Rb3Ti3O(PO4)3(P2O7) [Pca2_1] was studied in RPBE, where its E_f equals -2.4 eV atom⁻¹. Within r²SCAN, Cr5SnSe8 [Cm] is found to have an E_f of -0.7 eV atom⁻¹. Sc2Co2Ru2SnSb [P4mm] was studied in r²SCAN, where its E_f equals -0.5 eV atom⁻¹. BaAlO3 [Pm-3m] was studied in r²SCAN, where its E_f equals -2.8 eV atom⁻¹. ZrTiNb [Pm] was studied in r²SCAN, where its E_f equals 0.1 eV atom⁻¹. ordered Na0.5Rb0.5SrCl3 [R3] was studied in GGA-PBEsol, where its E_f equals -2.3 eV atom⁻¹. ordered Mg0.4Zn0.6S0.8Se0.2 [I-4m2] was studied in GGA-PBEsol, where its E_f equals -1.0 eV atom⁻¹. Within r²SCAN, VGeSb [I4mm] is found to have an E_f of 0.1 eV atom⁻¹.